r2SCAN+rVV10 gives Cs3Nb2Br9 (#194) an energy above hull of 0.0 meV/atom, a cohesive energy of 3.65 eV/atom and a density of 4.67 g/cm³.
r²SCAN gives 2H-NaTaS2 an energy above hull of 0.0 meV/atom, a cohesive energy of 5.11 eV/atom, a density of 6.30 g/cm³ and a formation energy with spin-orbit coupling of -1.365 eV/atom.
r²SCAN predicts that K3Cr11S18 (#12) has an energy above hull of 0.0 meV/atom, a cohesive energy of 4.11 eV/atom and a density of 3.48 g/cm³.
r²SCAN predicts that La2GeS5 (P21/c) has an energy above hull of 0.0 meV/atom, a cohesive energy of 5.08 eV/atom and a density of 4.41 g/cm³. In the lab, it shows a density of 4.45 g/cm³ (monoclinic).
r2SCAN+rVV10 predicts that C2H5N2Cl (#36) has an energy above hull of 218 meV/atom, a cohesive energy of 4.06 eV/atom and a density of 1.47 g/cm³.
r²SCAN gives Rb4RhO5 (I4) an energy above hull of 4 meV/atom, a cohesive energy of 3.47 eV/atom and a density of 4.41 g/cm³.
r²SCAN predicts that ordered Hf0.875Zr0.125O2 (#119) has an energy above hull of 45 meV/atom, a cohesive energy of 7.74 eV/atom, a density of 9.94 g/cm³, a formation energy with spin-orbit coupling of -3.744 eV/atom and a cohesive energy with spin-orbit coupling of 7.63 eV/atom.
r²SCAN gives HfFeCoGa (#216) an energy above hull of 143 meV/atom, a cohesive energy of 4.92 eV/atom, a density of 10.91 g/cm³ and a formation energy with spin-orbit coupling of -0.274 eV/atom.
r²SCAN gives MgGeTeO6 (#163) an energy above hull of 0.0 meV/atom, a cohesive energy of 4.56 eV/atom, a density of 5.47 g/cm³ and a formation energy with spin-orbit coupling of -1.784 eV/atom.
r2SCAN+U predicts that ferrous tantalate (#60) has an energy above hull of 7 meV/atom, a density of 8.16 g/cm³ and a formation energy with spin-orbit coupling of -2.856 eV/atom. Experimentally, FeTa2O6 (Pbcn) has a density of 7.95 g/cm³ (ferrotantalite, mineral).
r2SCAN+rVV10 predicts that K2NaSbCl6 (P21/c) has an energy above hull of 14 meV/atom, a cohesive energy of 3.17 eV/atom, a density of 2.63 g/cm³ and a formation energy with spin-orbit coupling of -1.800 eV/atom.
r2SCAN+U predicts that LiFe(SeO4)2 (#12) has an energy above hull of 6 meV/atom and a density of 3.96 g/cm³.
r²SCAN predicts that rubidium tellurite (#147) has an energy above hull of 0.0 meV/atom, a cohesive energy of 3.66 eV/atom, a density of 4.18 g/cm³ and a formation energy with spin-orbit coupling of -1.604 eV/atom.
r2SCAN+rVV10 predicts that Cs4PmAc3S8 (#166) (remark: 4f levels left out) has an energy above hull of 10 meV/atom, a density of 4.99 g/cm³ and a formation energy with spin-orbit coupling of -2.158 eV/atom.
r²SCAN gives RbNpF6 (#148) an energy above hull of 0.0 meV/atom, a cohesive energy of 4.84 eV/atom, a density of 5.27 g/cm³ and a formation energy with spin-orbit coupling of -3.565 eV/atom.
r2SCAN+rVV10 gives KBSe4 (C2/c) an energy above hull of 48 meV/atom, a cohesive energy of 3.51 eV/atom and a density of 3.69 g/cm³.